DFT results

Crystal & Symmetry & System & Method & Result \\
\hline
orthorhombic LuSc₂O₃Cl₃ & #59 & - & r2SCAN+rVV10, harmonic & ratio of the lowest phonon gap's upper edge to its lower (1 if there is no gap) by r2SCAN 1; zero-point energy by r2SCAN 52.8 meV per atom; vibrational entropy at 298 K by r2SCAN 223.2 J/(mol K) \\
rhombohedral Ba₃Ho₂O₆ & #167 & - & r2SCAN, harmonic & ratio of the lowest phonon gap's upper edge to its lower (1 if there is no gap) by r2SCAN 1.04; zero-point energy by r2SCAN 43.0 meV per atom; vibrational entropy at 298 K by r2SCAN 323 J/(mol K) \\
cubic ThTe & #221 & - & r2SCAN+rVV10, harmonic & ratio of the lowest phonon gap's upper edge to its lower (1 if there is no gap) by r2SCAN 1; zero-point energy by r2SCAN 18.9 meV per atom; vibrational entropy at 298 K by r2SCAN 87.4 J/(mol K) \\
LiTlO2 & I41/amd & - & r2SCAN, harmonic & ratio of the lowest phonon gap's upper edge to its lower (1 if there is no gap) by r2SCAN 1; zero-point energy by r2SCAN 44.0 meV per atom; vibrational entropy at 298 K by r2SCAN 118.4 J/(mol K) \\
cubic TaCoGe & #216 & element: Ge & r2SCAN, harmonic & ratio of the lowest phonon gap's upper edge to its lower (1 if there is no gap) by r2SCAN 1.05; zero-point energy by r2SCAN 38.8 meV per atom; vibrational entropy at 298 K by r2SCAN 82.8 J/(mol K); harmonic heat capacity at 298 K by r2SCAN 68.4 J/(mol K); mean frequency of Ge's vibrations by r2SCAN 209 cm⁻¹; root-mean-square displacement of Ge along one axis at 298 K by r2SCAN 0.059 Å \\
Li3Pd2 & R-3m & - & r2SCAN, harmonic & ratio of the lowest phonon gap's upper edge to its lower (1 if there is no gap) by r2SCAN 1; zero-point energy by r2SCAN 43.8 meV per atom; vibrational entropy at 298 K by r2SCAN 136.5 J/(mol K) \\
monoclinic OsSbS & #14 & element: Sb & r2SCAN, harmonic & ratio of the lowest phonon gap's upper edge to its lower (1 if there is no gap) by r2SCAN 1.27; zero-point energy by r2SCAN 41.6 meV per atom; vibrational entropy at 298 K by r2SCAN 81.6 J/(mol K); mean frequency of Sb's vibrations by r2SCAN 168 cm⁻¹; mean force constant of Sb by r2SCAN 221 N/m; root-mean-square displacement of Sb along one axis at 0 K by r2SCAN 0.0304 Å \\
RbRa2Ta3O10 & Amm2 & - & r2SCAN, harmonic & ratio of the lowest phonon gap's upper edge to its lower (1 if there is no gap) by r2SCAN 1; zero-point energy by r2SCAN 57.2 meV per atom; vibrational entropy at 298 K by r2SCAN 387 J/(mol K) \\
rhombohedral Ti₂SnB & #166 & - & r2SCAN, harmonic & ratio of the lowest phonon gap's upper edge to its lower (1 if there is no gap) by r2SCAN 1.48; zero-point energy by r2SCAN 56.9 meV per atom; vibrational entropy at 298 K by r2SCAN 94.4 J/(mol K) \\
tetragonal Hf₃GeO₈ & #121 & - & r2SCAN, harmonic & ratio of the lowest phonon gap's upper edge to its lower (1 if there is no gap) by r2SCAN 1.01; zero-point energy by r2SCAN 71.9 meV per atom; vibrational entropy at 298 K by r2SCAN 223 J/(mol K) \\
monoclinic Sr₂PbTiO₆ & #14 & - & r2SCAN, harmonic & ratio of the lowest phonon gap's upper edge to its lower (1 if there is no gap) by r2SCAN 1.22; zero-point energy by r2SCAN 53.8 meV per atom; vibrational entropy at 298 K by r2SCAN 238 J/(mol K) \\
tetragonal Li₄BaTe₃ & #123 & element: Ba & r2SCAN, harmonic & ratio of the lowest phonon gap's upper edge to its lower (1 if there is no gap) by r2SCAN 1.92; zero-point energy by r2SCAN 34.5 meV per atom; vibrational entropy at 298 K by r2SCAN 282.4 J/(mol K); mean frequency of Ba's vibrations by r2SCAN 59 cm⁻¹; mean force constant of Ba by r2SCAN 32 N/m; root-mean-square displacement of Ba along one axis at 0 K by r2SCAN 0.0485 Å \\